Computed values

- rhombohedral GeCrTe₃ (space group R-3): r²SCAN+rVV10 total magnetic moment 3.0 μB per formula unit
- tetragonal SmMoO₄ (space group I4₁/amd): PBEsol+SOC (remark: another spin order may be lower) total magnetic moment 5.89 μB per formula unit